DFT results

orthorhombic Sc3Pd in Cmcm by r2SCAN -> electronic DOS at the Fermi energy 0.85 per eV per atom